Computed values

We ran r2SCAN meta-GGA on Nb3Ir (space group Pm-3n) and found that its isotropic Poisson ratio (VRH) is 0.296, its longitudinal sound velocity vl (polycrystalline) is 5.777 km/s, its transverse elastic wave velocity in the polycrystal is 3.109 km/s and its Debye temperature derived from elastic moduli is 401.6 K. Measurements on it find a Debye temperature of 377 K (A15).